First-principles data

Crystal; Space group; Theory; Remark; Result; measured
YbB4; P4/mbm, tetragonal; r²SCAN+rVV10; -; "density 7.19 g/cm³; E_compound − E_competing phases -82 meV per atom; atomisation energy per atom 6.09 eV per atom; electronic density of states at the Fermi level N(EF) 0.47 per eV per atom"; density = 7.31 g/cm³ (tetragonal)
LuMg2Ir; Cmcm, orthorhombic; DFT (r2SCAN); -; "density 8.36 g/cm³; E_compound − E_competing phases 48 meV per atom; atomisation energy per atom 4.23 eV per atom; electronic density of states at the Fermi level N(EF) 0.51 per eV per atom"; -
amorphous HfO2-TeO2 (32 mol% TeO2, balance HfO2); -; r²SCAN+rVV10; a learned potential made the glass; "density 7.628 g/cm³; Young's modulus of elasticity 86.114 GPa; ⟨CN_cation⟩ 5.571; bond length averaged over all bonds 2.067 Å; E_form -2.863 eV per atom"; -
HoS2; P4/nmm; DFT (r2SCAN); -; "density 6.53 g/cm³; E_compound − E_competing phases 91 meV per atom; electronic density of states at the Fermi level N(EF) 0.14 per eV per atom"; -
Y5IrSn3; Pnma; DFT (r2SCAN); -; "density 6.85 g/cm³; E_compound − E_competing phases -22 meV per atom; atomisation energy per atom 5.07 eV per atom; electronic density of states at the Fermi level N(EF) 0.32 per eV per atom"; -
C18H15AgN4O4; P-1; r²SCAN+rVV10; -; density 1.90 g/cm³; -
amorphous TiO2-Ta2O5-La2O3 (17.6 mol% Ta2O5 and 13.1 mol% La2O3, balance TiO2); -; r²SCAN+rVV10; a learned potential made the glass; "density 5.762 g/cm³; Young's modulus of elasticity 100.358 GPa; ⟨CN_cation⟩ 6.162; bond length averaged over all bonds 2.107 Å; E_form -3.346 eV per atom"; -
amorphous Si54Sr31Ti8Ta7 oxide; -; a learned potential; -; "density 3.545 g/cm³; total atom concentration 67.315 atoms/nm³; ⟨CN_cation⟩ 5.126"; -
Ag3NbF8; C222, orthorhombic; r²SCAN+rVV10; -; density 4.23 g/cm³; -
ScNb2Pd; P4mm, tetragonal; DFT (r2SCAN); -; "density 7.66 g/cm³; E_compound − E_competing phases 251 meV per atom; atomisation energy per atom 5.45 eV per atom; electronic density of states at the Fermi level N(EF) 0.71 per eV per atom"; -
Au7Co; Fm-3m, cubic; DFT (r2SCAN); not the ground state; "density 17.54 g/cm³; avg. NN distance rNN 2.887 Å; lattice constant a 8.166 Å; Au-site bond length averaged over the 12 nearest neighbours 2.887 Å"; -
amorphous HfO2-SiO2 (34 mol% SiO2, balance HfO2); -; r²SCAN+rVV10; a learned potential made the glass; "density 6.834 g/cm³; Young's modulus of elasticity 106.375 GPa; ⟨CN_cation⟩ 5.405; bond length averaged over all bonds 1.981 Å; E_form -3.431 eV per atom"; -
amorphous Hf0.82Zr0.18O2; -; r²SCAN+rVV10; a learned potential made the glass; "density 8.802 g/cm³; Young's modulus of elasticity 152.249 GPa; ⟨CN_cation⟩ 6.518; bond length averaged over all bonds 2.111 Å; E_form -3.714 eV per atom"; -
BaLu2O2; I4/mmm, tetragonal; DFT (r2SCAN); -; "density 6.313 g/cm³; avg. NN distance rNN 2.545 Å; lattice constant a 3.919 Å; cell length c 17.78 Å; average nearest-neighbor distance around Lu (CN = 4) 2.202 Å"; -
MgCd2ZnTe4; I-4, tetragonal; DFT (r2SCAN); -; "density 5.16 g/cm³; E_compound − E_competing phases 7 meV per atom; atomisation energy per atom 2.48 eV per atom"; -
Ca11La3Sm2O14; P4mm, tetragonal; r²SCAN0; -; "density 4.89 g/cm³; E_compound − E_competing phases 49 meV per atom"; -
amorphous Nb2O5-La2O3-TiO2 (32.1 mol% La2O3 and 11.3 mol% TiO2, balance Nb2O5); -; r²SCAN+rVV10; a learned potential made the glass; "density 5.208 g/cm³; Young's modulus of elasticity 74.006 GPa; ⟨CN_cation⟩ 6.391; bond length averaged over all bonds 2.195 Å; E_form -3.224 eV per atom"; -
TbNi2Sb2; P4/nmm, tetragonal; DFT (r2SCAN); -; "density 9.01 g/cm³; E_compound − E_competing phases 89 meV per atom; electronic density of states at the Fermi level N(EF) 0.39 per eV per atom"; -
Nb3N; P6_322, hexagonal; DFT (r2SCAN); -; "density 8.10 g/cm³; E_compound − E_competing phases 62 meV per atom; atomisation energy per atom 6.75 eV per atom; electronic density of states at the Fermi level N(EF) 0.71 per eV per atom"; -
Co4H; P-3m1; DFT (r2SCAN); -; "density 8.84 g/cm³; atomisation energy per atom 4.20 eV per atom; electronic density of states at the Fermi level N(EF) 0.66 per eV per atom"; -
BaAgZn6; P4/mmm, tetragonal; DFT (r2SCAN); -; "density 6.452 g/cm³; avg. NN distance rNN 2.717 Å; lattice constant a 4.507 Å; cell length c 8.078 Å; Zn-site bond length averaged over the 5 nearest neighbours 2.635 Å"; -
CuMg2O3; Immm, orthorhombic; r²SCAN+U; -; "density 4.74 g/cm³; E_compound − E_competing phases 66 meV per atom"; -
Sn2GeSi3C2; Pm; DFT (r2SCAN); -; "density 4.701 g/cm³; avg. NN distance rNN 2.038 Å; lattice constant a 6.243 Å; lattice parameter b 3.646 Å; cell length c 6.492 Å; conventional unit-cell parameter β 90.92 degrees"; -
amorphous Sn0.74Zn0.26O1.74; -; r²SCAN+rVV10; a learned potential made the glass; "density 6.431 g/cm³; Young's modulus of elasticity 127 GPa; ⟨CN_cation⟩ 5.54; bond length averaged over all bonds 2.057 Å; E_form -1.72 eV per atom"; -